{"compound": "copper gallium silicide (Cu7GaSi2)", "space_group": "I4/mmm", "system": "substitutional lead on the gallium site (Pb_{Ga}), site fraction 1/5", "method": "PBEsol", "substitution energy [eV]": 0.98}
{"compound": "V3Cr4", "space_group": "R-3", "system": "Mn substituting for Cr (next to 8 Cr), 1 in 16", "method": "r2SCAN", "substitution energy [eV]": -0.10}
{"compound": "In7P3As3Sb", "space_group": "Imm2", "system": "substitutional selenium on the phosphorus site (Se_{P}) (site 2 of 3), site fraction 1/6", "method": "r2SCAN", "substitution energy [eV]": 0.16}
{"compound": "rhenium arsenide (Re3As7)", "space_group": "Im-3m", "system": "substitutional tin on the arsenic site (Sn_{As}) (next to 1 As and 3 Re), site fraction 1/28", "method": "PET-OMat-S (machine-learned potential)", "substitution energy [eV]": 0.35}
{"compound": "barium manganese arsenide (BaMn2As2)", "space_group": "I4/mmm", "system": "substitutional strontium on the barium site (Sr_{Ba}), site fraction 1/5", "method": "PET-OMat-S (machine-learned potential)", "substitution energy [eV]": 0.09}
{"compound": "AgAl", "space_group": "Fd-3m", "system": "In substituting for Al, 1 in 16", "method": "rMS-RPBEl", "remark": "doubtful: it includes the strain energy of another functional's geometry", "substitution energy [eV]": 0.39}
{"compound": "Zr3Ir2NiZnAl2", "space_group": "Cm", "system": "Ti substituting for Zr (site 1 of 2), 1 in 9", "method": "HSE06", "substitution energy [eV]": 0.45}
{"compound": "cadmium gallium hafnium oxide (Cd3Ga2HfO8)", "space_group": "P1", "system": "substitutional copper on the cadmium site (Cu_{Cd}) (site 3 of 3), site fraction 1/6", "method": "SevenNet-l3i5+D3(BJ) (machine-learned potential)", "substitution energy [eV]": 1.40}
{"compound": "BaMg2Ag2Ga2 intermetallic", "space_group": "R-3m", "system": "substitutional aluminum on the gallium site (Al_{Ga}), site fraction 1/8", "method": "HSE06", "substitution energy [eV]": 0.35}
{"compound": "ZrHf3S5Te3", "space_group": "Pm", "system": "substitutional bismuth on the tellurium site (Bi_{Te}) (next to 2 Hf and 1 Zr), site fraction 1/6", "method": "MACE-MPA-0+D3(BJ) (machine-learned potential)", "substitution energy [eV]": 1.16}
{"compound": "stannite-type CdCu2GeTe4", "system": "substitutional platinum on the copper site (Pt_{Cu}), site fraction 1/8", "method": "r2SCAN+rVV10", "remark": "doubtful: it includes the strain energy of another functional's geometry", "substitution energy [eV]": 0.68}